When ZrCuAu2 in Pmmn is calculated with r2SCAN meta-GGA, the stiffness matrix element C44 is 48.9 GPa, the stiffness matrix element C55 is 31.3 GPa and the stiffness matrix element C66 is 39.3 GPa.

When neutral H_i in cubic spinel CuCr2O4 (28-atom simulation cell) is calculated with MS-B86bl, the density of states within about 0.4 eV of the Fermi energy is 0.381 states/eV per atom, the DOS spin polarization near EF is 99.03 %, the net μ_spin per cell is 21 Bohr magnetons and the highest spin moment of any atom is 2.787 Bohr magnetons.

We ran r2SCAN meta-GGA on hexagonal Nb4AlC2P in P-6m2 and found that its modulus of elasticity in shear is 125 GPa, its tensile modulus is 310 GPa, its Poisson ratio is 0.24, its theoretical density is 6.65 g/cc, its K is 196 GPa and its A^U is 0.47.

When triclinic C16H16N2O4 in P-1 is calculated with HSE06 hybrid DFT, the theoretical minimum direct energy gap is 3.99 eV and the theoretical fundamental gap including spin–orbit effects is 3.82 eV.

When In3Ga2N5 in Imm2 is calculated with HSE06 hybrid DFT, the theoretical largest energy gap near the Fermi level is 1.187 eV and the theoretical ε(lowest unoccupied) − ε(highest occupied) is 1.187 eV.

When trigonal Cs3SrCd2F9 in P-3m1 is calculated with r2SCAN meta-GGA, the effective mass of holes in the a–b plane is 1.9 m0 and the c-axis hole effective mass is 2.1 m0.

We ran r2SCAN+rVV10 on monoclinic C26H20CoN10S2 in C2/m and found that its formation energy from the elements is 0.0 eV per atom.

We ran r2SCAN meta-GGA on monoclinic KLu(CO3)2 in C2/c and found that its 3p orbital population per K atom (occupied states) is 6.0, its centroid of the occupied K 3p PDOS (E_VBM = 0) is -11.42 eV, its 5d orbital population per Lu atom (occupied states) is 1.2, its centroid of the occupied Lu 5d PDOS (E_VBM = 0) is -4.28 eV, its 4f orbital population per Lu atom (occupied states) is 14 and its centroid of the occupied Lu 4f PDOS (E_VBM = 0) is -2.24 eV.

We ran r2SCAN meta-GGA on the trigonal LaScPt2Ge2 (10-12) surface in P-3m1 and found that its workfunction is 3.9 eV.

We ran r2SCAN meta-GGA on monoclinic Na3U2PuS6 in C2/m and found that its average Na Bader charge is 0.87 e, its average U Bader charge is 1.95 e, its average Pu Bader charge is 1.71 e and its average S Bader charge is -1.37 e.

When post-aragonite CaCO3 (external pressure of 4 GPa) is calculated with DFT-LDA (remark: doubtful), the harmonic mean of the directional hole effective masses is 1.329 m0.

We ran DFT (PBEsol) on orthorhombic Nb2PtSi2 in Immm and found that its density of states within about 0.2 eV of the Fermi energy is 0.355 states/eV per atom, its G_Hill is 116.2 GPa, its Hill-averaged Young's modulus is 296.8 GPa, its VRH Poisson's ratio is 0.277, its longitudinal wave speed cL in a polycrystal is 6.255 km s⁻¹ and its polycrystalline transverse sound velocity is 3.474 km s⁻¹.